Q: What does r2SCAN meta-GGA give for Pd2Pt5Ag in Pbam?
A: The N(E_F) including spin-orbit coupling is 1.40 per eV per atom.

Q: What does r2SCAN meta-GGA give for Ni10Sn5P3 in P-1?
A: The N(E_F) including spin-orbit coupling is 0.39 per eV per atom.